Cu$_6$ScO$_8$Cl (Fm-3m) by DFT-r2SCAN -> distance to the convex hull 0.0 meV/atom, energy of cohesion 4.50 eV per atom, total DOS at the Fermi energy 0.12 per eV per atom, band-structure Sommerfeld coefficient γ$_{band}$ 4.5 mJ/(mol K²), density 5.28 g/cc
CoPt$_2$Te$_6$ (C2/m) by r²SCAN+rVV10 -> distance to the convex hull 44 meV/atom, energy of cohesion 3.90 eV per atom, total DOS at the Fermi energy 0.33 per eV per atom, band-structure Sommerfeld coefficient γ$_{band}$ 6.93 mJ/(mol K²), density 8.60 g/cc, SOC-corrected formation energy -0.305 eV per atom
Mn$_2$CrSe$_6$ (C2/m) by r²SCAN+rVV10 -> distance to the convex hull 7 meV/atom, energy of cohesion 3.67 eV per atom, total DOS at the Fermi energy 0.27 per eV per atom, band-structure Sommerfeld coefficient γ$_{band}$ 5.67 mJ/(mol K²), density 5.51 g/cc
CaLa$_7$Y$_4$ (P-1) by DFT-r2SCAN -> distance to the convex hull 22 meV/atom, energy of cohesion 3.82 eV per atom, total DOS at the Fermi energy 1.05 per eV per atom, band-structure Sommerfeld coefficient γ$_{band}$ 29.9 mJ/(mol K²), density 5.08 g/cc
CuMnBr6 (P-1) by r²SCAN+U+rVV10 -> distance to the convex hull 127 meV/atom, total DOS at the Fermi energy 0.34 per eV per atom, band-structure Sommerfeld coefficient γ$_{band}$ 6.48 mJ/(mol K²), density 4.51 g/cc
La$_4$Pd$_5$Pt$_2$ (P2/m) by DFT-r2SCAN -> distance to the convex hull 30 meV/atom, energy of cohesion 5.29 eV per atom, total DOS at the Fermi energy 0.52 per eV per atom, band-structure Sommerfeld coefficient γ$_{band}$ 13.4 mJ/(mol K²), density 9.90 g/cc, SOC-corrected formation energy -0.950 eV per atom
Sc$_2$Ni$_6$Ga (C2/m) by DFT-r2SCAN -> distance to the convex hull 50 meV/atom, energy of cohesion 4.72 eV per atom, total DOS at the Fermi energy 0.62 per eV per atom, band-structure Sommerfeld coefficient γ$_{band}$ 13.05 mJ/(mol K²), density 7.14 g/cc
YMg$_3$Ag$_2$ (P6/mmm) by DFT-r2SCAN -> distance to the convex hull 45 meV/atom, energy of cohesion 2.68 eV per atom, total DOS at the Fermi energy 0.56 per eV per atom, band-structure Sommerfeld coefficient γ$_{band}$ 7.86 mJ/(mol K²), density 4.83 g/cc
Sr$_3$Rh$_4$Sn$_4$ (I-43m) by DFT-r2SCAN -> distance to the convex hull 0.0 meV/atom, energy of cohesion 4.36 eV per atom, total DOS at the Fermi energy 0.45 per eV per atom, band-structure Sommerfeld coefficient γ$_{band}$ 11.6 mJ/(mol K²), density 7.15 g/cc, SOC-corrected formation energy -0.703 eV per atom
Bi-2234 (Sr$_2$Ca$_3$Bi$_2$Cu$_4$O$_{12}$) by DFT-r2SCAN -> distance to the convex hull 71 meV/atom, energy of cohesion 4.67 eV per atom, total DOS at the Fermi energy 0.11 per eV per atom, band-structure Sommerfeld coefficient γ$_{band}$ 5.8 mJ/(mol K²), density 6.20 g/cc, SOC-corrected formation energy -1.854 eV per atom
trigonal cesium cerium copper bromide Cs₃CeCu₂Br₉ (P3̄m1) by r²SCAN+rVV10 -> distance to the convex hull 22 meV/atom, energy of cohesion 3.44 eV per atom, total DOS at the Fermi energy 0.67 per eV per atom, band-structure Sommerfeld coefficient γ$_{band}$ 23.6 mJ/(mol K²), density 4.83 g/cc
Hf$_6$C$_4$As (Cmcm) by DFT-r2SCAN -> distance to the convex hull 0.0 meV/atom, energy of cohesion 7.57 eV per atom, total DOS at the Fermi energy 0.15 per eV per atom, band-structure Sommerfeld coefficient γ$_{band}$ 4.0 mJ/(mol K²), density 12.46 g/cc, SOC-corrected formation energy -1.074 eV per atom
Cs$_2$LaPaS$_4$ (P2/m) by r²SCAN+rVV10 -> distance to the convex hull 32 meV/atom, energy of cohesion 5.06 eV per atom, total DOS at the Fermi energy 0.54 per eV per atom, band-structure Sommerfeld coefficient γ$_{band}$ 10.16 mJ/(mol K²), density 5.15 g/cc, SOC-corrected formation energy -1.937 eV per atom
Y$_6$P$_2$TeSe$_3$ (C2/m) by DFT-r2SCAN -> distance to the convex hull 27 meV/atom, energy of cohesion 5.39 eV per atom, total DOS at the Fermi energy 0.28 per eV per atom, band-structure Sommerfeld coefficient γ$_{band}$ 7.8 mJ/(mol K²), density 5.41 g/cc, SOC-corrected formation energy -1.943 eV per atom
TiAu$_2$Zn$_3$ (C2/m) by DFT-r2SCAN -> distance to the convex hull 37 meV/atom, energy of cohesion 2.92 eV per atom, total DOS at the Fermi energy 0.35 per eV per atom, band-structure Sommerfeld coefficient γ$_{band}$ 4.98 mJ/(mol K²), density 10.97 g/cc, SOC-corrected formation energy -0.289 eV per atom
Th2OsZn (P21/m) by DFT-r2SCAN -> distance to the convex hull 36 meV/atom, energy of cohesion 5.71 eV per atom, total DOS at the Fermi energy 0.67 per eV per atom, band-structure Sommerfeld coefficient γ$_{band}$ 6.32 mJ/(mol K²), density 12.22 g/cc, SOC-corrected formation energy -0.356 eV per atom